Calculated properties

* CoYSi2 [R-3m]: DFT-r2SCAN cell volume (hexagonal axes, 12 atoms) 193.7 Å³
* GaN: DFT (LDA) cell volume V 44.21 Å³, number of formula units Z 2
* ZnLaSr4 [P4/mmm]: WC volume of the conventional unit cell 229.2 Å³, number of atoms in the cell 6
* antiperovskite La3InN [Pm-3m]: DFT-PBEsol cell volume V 129.8 Å³, number of formula units Z 1
* Sn3Se4Te2 [P-3m1]: rev-vdW-DF2 volume of the conventional unit cell 250.5 Å³, number of formula units Z 1, volume per atom 27.84 Å³
* Ti2ZrCaO7 [C2]: DFT-PBEsol volume of the unit cell (22 atoms) 305.9 Å³, volume per atom 13.91 Å³
* Cs2Ag2MnCl6 [C2/m]: r2SCAN+U+rVV10 unit-cell volume (Z = 2) 625.7 Å³
* Al3CuRu2W2 [P4mm]: rMS-RPBEl cell volume 116.7 Å³, number of formula units Z 1
* Pa3ThY3Ge2Si11 [Pm]: DFT-r2SCAN volume of the unit cell (20 atoms) 393.6 Å³
* TiW [Pm-3m]: PET-MAD-S 1.6 (machine-learned potential) unit cell volume (Z = 1) 31.95 Å³
* InSiS3 [C2/m]: HSE06+D3 (remark: doubtful: it relaxed to a cell whose proportions differ from the given one's by over 8%) unit cell volume 457.0 Å³, number of atoms in the cell 20
* Cd2Zn2SSe2Te [Amm2]: Stillinger-Weber (force field) volume of the unit cell 413.4 Å³, number of formula units Z 2
* InNaSe2 [R-3m]: r2SCAN+rVV10 unit cell volume (hexagonal axes, Z = 3) 283.3 Å³
* Ga3Ir4FeLa2 [P-4m2]: PET-OMat-S (machine-learned potential) (remark: not the ground state) volume of the unit cell (Z = 1) 189.6 Å³
* PtI2 [I41/a]: HSE06+D3 unit cell volume 726.5 Å³, number of formula units Z 8
* ordered GaSe1.75S0.25 [P1]: DFT-PBEsol cell volume 287.1 Å³, number of atoms in the cell 12
* HgPd4Sb12 [Im-3]: r2SCAN+rVV10 unit cell volume 855.4 Å³, number of atoms in the cell 34
* SnTi2Sr4O10 [Cmce]: DFT-HSE06 unit cell volume (Z = 4) 878.6 Å³
* Ta5WAs2 [Immm]: DFT-r2SCAN cell volume 282.6 Å³, number of formula units Z 2, volume per atom 17.66 Å³
* K2B11C [I4mm]: DFT-r2SCAN unit-cell volume (Z = 2) 288.4 Å³
* Ru4SiGe [Pmc21]: DFT-r2SCAN unit cell volume 160.5 Å³, number of formula units Z 2
* Zn4CaBaO6 [C2/m]: DFT-r2SCAN volume of the conventional unit cell 301.7 Å³, number of atoms in the cell 24
* SnCdAs2 [P-4m2]: SevenNet-0 (machine-learned potential) volume of the unit cell (Z = 1) 118.1 Å³, volume per atom 29.51 Å³
* AgSbSeS [F-43m]: DFT-r2SCAN volume of the unit cell (Z = 16) 1444 Å³
* AuBa2As [Fm-3m]: SCAN cell volume V (Z = 4) 504.9 Å³
* Ga2Sc3La2N7 [I4mm]: MACE-MPA-0 (machine-learned potential) unit cell volume 377.9 Å³, number of atoms in the cell 28
* PtSi2 [Cmce]: DFT-PBEsol unit cell volume 368.6 Å³, number of formula units Z 8, volume per atom 15.36 Å³
* ordered Cd0.5Zn0.5Se [P3m1]: r2SCAN+D3(BJ) cell volume 101.4 Å³, number of atoms in the cell 4
* Ga2PAs [Ima2]: DFT (LDA) cell volume 663.9 Å³, number of formula units Z 8
* Li2BiSbS4 [Pmma]: DFT-r2SCAN volume of the conventional unit cell 331.6 Å³, number of atoms in the cell 16
* CrZrSr2O6 [P4/mmm]: PET-OMat-S (machine-learned potential) volume of the conventional unit cell (10 atoms) 132.0 Å³
* NbRu2Pt [P4/mmm]: DFT-PBEsol volume of the unit cell (Z = 1) 58.11 Å³